DFT results

r²SCAN run on Na4CuNi2MnF12 [Cc] finished: largest altermagnetic band splitting = 0.33 eV, mean altermagnetic spin-splitting energy ⟨ΔE⟩ = 0.028 eV, E(lowest non-altermagnetic order) − E(lowest altermagnetic order) = 8.2 meV per magnetic atom
r²SCAN run on GeTcO4 [#109] finished: largest altermagnetic band splitting = 0.80 eV, mean altermagnetic spin-splitting energy ⟨ΔE⟩ = 0.162 eV, E(lowest non-altermagnetic order) − E(lowest altermagnetic order) = 21.4 meV per magnetic atom